Simulation summary

Crystal, Space group, Functional, Result
Ta2V3Ga, P63/mmc, r2SCAN, unit cell volume (12 atoms) 178.7 Å³
L12 PtNi3, -, PET-OMat-S (machine-learned potential), unit cell volume (Z = 1) 48.44 Å³
NbW, P4/nmm, PBEsol, unit cell volume (Z = 2) 65.82 Å³
PtInGe, "F-43m, no. 216", r2SCAN, unit cell volume (Z = 4) 241.3 Å³; volume per atom 20.11 Å³